Crystal	Symmetry	Method	Result
In2NiPd	Fm-3m	OFR2	unit cell volume 258.3 Å³; number of atoms in the cell 16
AuSbS2	P3m1	PBE	unit cell volume (4 atoms) 107.8 Å³